Computed values

Compound & Symmetry & Theory & Result \\
\hline
Ni$_2$TiHfGe$_2$ & R3m & LDA & volume of the unit cell (hexagonal axes) 270.8 Å³; number of formula units Z 3 \\
W$_8$TiTa & P$\bar{1}$ & EAM (force field) & volume of the unit cell 162.1 Å³; number of formula units Z 1; volume per atom 16.21 Å³ \\
Pd$_3$Mn$_2$Li & Pmmm & r2SCAN & volume of the unit cell 86.28 Å³; number of formula units Z 1 \\
Ag3Cu3Sn2 & Pm & PBEsol & volume of the unit cell 128.6 Å³; number of formula units Z 1; volume per atom 16.07 Å³ \\